| formula | symmetry | functional | result |
|---|---|---|---|
| CuAl2(110) (I4/mcm) covered by TiN(100) (Fm-3m), lattice match 4 | - | r²SCAN+rVV10 | work of separation 1.38 J/m²; shortest distance across 2.00 Å; contact potential -1.66 eV |
| TiVO4 | C2/m | r²SCAN+U | elastic constant (C44) 54.1 GPa; elastic constant (C55) 47.8 GPa; elastic constant (C66) 49.3 GPa; elastic constant (C15) -3.0 GPa; elastic constant (C25) -13.2 GPa; elastic constant (C35) 0.1 GPa |
| β-Ag8SnSe6 | - | r²SCAN + SOC | valence spin splitting 71 meV; valence spin splitting coefficient α 0.62 eV Å; conduction spin splitting 0.00 meV; conduction spin splitting coefficient α 0.17 eV Å |
| Ir5Ga | Cmmm | DFT-r2SCAN | states at Fermi level with spin-orbit coupling 0.77 per eV per atom |